DFT results

lanthanum tin sulfide (La2SnS5) (space group Pbam), H interstitial by HSE06 => charge-state transition level (+/0) referenced to the VBM 0.59 eV, charge-state transition level (+/0) under the CBM 0.00 eV